## Hf3Cu4Sn4 (I-42m)
HSE06 results
calculated band-gap energy: 0.00 eV

## Na2Tl (C2221)
r²SCAN results
bulk resistivity times mean free path along the axis where the product is largest: 195 ×10⁻¹⁶ Ω m²